{"compound": "Ca3SbBO3", "space_group": "No. 194", "method": "r2SCAN+rVV10", "density [g/cm³]": 3.47, "energy above competing phases [meV/atom]": -37, "cohesive energy [eV/atom]": 5.67}
{"compound": "Fe2SiO4", "space_group": "No. 62", "method": "r2SCAN+U", "density [g/cm³]": 4.37, "energy above competing phases [meV/atom]": -21, "expt.": "density = 4.3 g/cm³ (fayalite, orthorhombic)"}
{"compound": "Ba2NiPtO6", "space_group": "No. 166", "method": "r2SCAN+U", "density [g/cm³]": 7.57, "energy above competing phases [meV/atom]": 36, "states at Fermi level [per eV per atom]": 0.33}
{"compound": "ordered Mg0.125Cd0.875Te", "space_group": "No. 216", "method": "r2SCAN+rVV10", "density [g/cm³]": 5.52, "energy above competing phases [meV/atom]": 1, "cohesive energy [eV/atom]": 2.53}
{"compound": "amorphous Ge38Sb14Te48", "method": "r2SCAN+rVV10", "remark": "a learned potential made the glass", "density [g/cm³]": 5.670, "Young's modulus [GPa]": 30.455, "mean coordination": 2.947, "mean bond length [Å]": 2.742, "formation energy [eV/atom]": 0.060}
{"compound": "CdSe", "space_group": "No. 186", "method": "r2SCAN", "density [g/cm³]": 5.51, "energy above competing phases [meV/atom]": -416, "cohesive energy [eV/atom]": 2.56, "expt.": "CdSe (cadmoselite, wurtzite type, P63mc): density = 5.66 g/cm³ (X-ray density)"}
{"compound": "LaAu2Hg2", "space_group": "No. 139", "method": "r2SCAN", "density [g/cm³]": 12.96, "mean distance to the nearest neighbour [Å]": 2.890, "lattice constant a [Å]": 4.258, "lattice constant c [Å]": 13.20, "mean distance from the Hg site to its 8 nearest neighbours [Å]": 2.952}
{"compound": "KSb", "space_group": "No. 14", "method": "r2SCAN", "density [g/cm³]": 3.46, "energy above competing phases [meV/atom]": -40, "cohesive energy [eV/atom]": 2.28, "expt.": "density = 3.52 g/cm³ (X-ray)"}
{"compound": "Zn2CoTa2O8", "space_group": "C2/c", "method": "r2SCAN", "density [g/cm³]": 7.76, "energy above competing phases [meV/atom]": 16, "cohesive energy [eV/atom]": 5.88}
{"compound": "NbMoRuCu", "space_group": "No. 216", "method": "PBEsol", "density [g/cm³]": 10.15, "mean distance to the nearest neighbour [Å]": 2.658, "lattice constant a [Å]": 6.138, "mean distance from the Cu site to its 8 nearest neighbours [Å]": 2.658}
{"compound": "CsK3LaBi3S8", "space_group": "R-3m", "method": "r2SCAN+rVV10", "density [g/cm³]": 4.64, "energy above competing phases [meV/atom]": 24, "cohesive energy [eV/atom]": 3.74}
{"compound": "NaNb12C9S6", "space_group": "No. 162", "method": "r2SCAN", "density [g/cm³]": 5.84, "energy above competing phases [meV/atom]": 2, "cohesive energy [eV/atom]": 6.78, "states at Fermi level [per eV per atom]": 0.10}
{"compound": "Ag4SeO5", "space_group": "No. 87", "method": "r2SCAN", "density [g/cm³]": 7.797, "mean distance to the nearest neighbour [Å]": 1.995, "lattice constant a [Å]": 8.301, "lattice constant c [Å]": 3.650, "mean distance from the Se site to its 6 nearest neighbours [Å]": 1.811}
{"compound": "a-SbTe (atomic ratio Sb:Te = 54:46)", "method": "r2SCAN+rVV10", "remark": "a learned potential made the glass", "density [g/cm³]": 5.961, "Young's modulus [GPa]": 23.584, "mean coordination": 2.760, "mean bond length [Å]": 2.906, "formation energy [eV/atom]": 0.031}
{"compound": "Zr3C", "space_group": "No. 71", "method": "r2SCAN", "density [g/cm³]": 6.137, "mean distance to the nearest neighbour [Å]": 2.287, "lattice constant a [Å]": 3.351, "lattice constant b [Å]": 4.571, "lattice constant c [Å]": 10.09, "mean distance from the Zr site to its 2 nearest neighbours [Å]": 2.288}
{"compound": "LaCu5Si", "space_group": "Pnma", "method": "r2SCAN", "density [g/cm³]": 7.58, "energy above competing phases [meV/atom]": 127, "cohesive energy [eV/atom]": 4.18, "states at Fermi level [per eV per atom]": 0.31}
{"compound": "ScAsTe", "space_group": "No. 62", "method": "r2SCAN", "density [g/cm³]": 6.09, "energy above competing phases [meV/atom]": 53, "cohesive energy [eV/atom]": 4.16}
{"compound": "ordered In0.5Ga0.5O", "space_group": "No. 166", "method": "r2SCAN+rVV10", "density [g/cm³]": 7.18, "energy above competing phases [meV/atom]": 39, "cohesive energy [eV/atom]": 4.55, "states at Fermi level [per eV per atom]": 0.01}
{"compound": "a-Zr10.5Ti10.1Sr8.3Si7.2O63.9", "method": "r2SCAN+rVV10", "remark": "a learned potential made the glass", "density [g/cm³]": 4.196, "Young's modulus [GPa]": 91.925, "mean coordination of the cations": 5.864, "mean bond length [Å]": 2.149, "formation energy [eV/atom]": -3.388}
{"compound": "Ba3Ru2O9", "space_group": "No. 167", "method": "r2SCAN", "density [g/cm³]": 6.26}
{"compound": "MnFe3C", "space_group": "Pm-3m", "method": "OFR2", "density [g/cm³]": 7.63, "states at Fermi level [per eV per atom]": 0.70}
{"compound": "amorphous Al77Hf17Sr6 oxynitride with 7% N", "method": "r2SCAN+rVV10", "remark": "a learned potential made the glass", "density [g/cm³]": 4.58}
{"compound": "In2B3P4As", "space_group": "No. 160", "method": "r2SCAN", "density [g/cm³]": 4.457, "mean distance to the nearest neighbour [Å]": 2.138, "lattice constant a [Å]": 3.594, "lattice constant c [Å]": 46.05, "mean distance from the In site to its 4 nearest neighbours [Å]": 2.441}
{"compound": "zircon ScVO4", "method": "r2SCAN", "density [g/cm³]": 3.78, "energy above competing phases [meV/atom]": -55, "cohesive energy [eV/atom]": 6.48, "expt.": "density = 3600 kg/m³"}